Calculated properties

formula	space group	method	magnetic moment [μB/formula unit]
Cu2VO3	Amm2	r²SCAN+U	1.00